Computed values

CaAu3Sn3 (space group P21/m) by HSE03 -> average DOS within approximately ±0.4 eV of the Fermi level 0.356 states/eV per atom
LaYNi2Au (space group Amm2), 1 + 1 superlattice by DFT-PBEsol -> average DOS within approximately ±0.4 eV of the Fermi level 0.738 states/eV per atom
Sc2Pd2Ag (space group P4/mbm), nickel dopant on a palladium site (Ni_Pd), 1 in 12 by hybrid DFT (HSE06) -> average DOS within approximately ±0.4 eV of the Fermi level 0.544 states/eV per atom
SrLa3Al8 (space group Cm), neutral lanthanum vacancy (V_La) (next to 12 Al, 1 La and 3 Sr), 36-atom cell by DFT-PBEsol -> average DOS within approximately ±0.4 eV of the Fermi level 0.559 states/eV per atom
BaCa3Al8 (space group Cm) by optPBE-vdW -> average DOS within approximately ±0.4 eV of the Fermi level 0.517 states/eV per atom
Ca3Ga5 (space group P21/m), germanium dopant on a gallium site (Ge_Ga) (site 1 of 3), 1 in 20 by N12 -> average DOS within approximately ±0.4 eV of the Fermi level 0.380 states/eV per atom
ZrPtCuIn (space group P42/mmc) by DFT (r2SCAN) -> average DOS within approximately ±0.4 eV of the Fermi level 0.399 states/eV per atom
MnSn2 (space group I4/mcm) by hybrid DFT (HSE06) -> average DOS within approximately ±0.4 eV of the Fermi level 0.452 states/eV per atom, spin polarisation near the Fermi level -20.14 %, maximum local spin moment 4.267 Bohr magnetons [observed: ordered moment 2.33 μB (for Mn)]